DFT results

With HSE06 hybrid DFT, we obtain for a neutral Ti vacancy (site 4 of 4) in Ti4Pt4GeSi3 in R3m (36-atom cell, from the pure elements) (remark: doubtful: it includes the strain energy of another functional's geometry) a formation energy of 5.26 eV.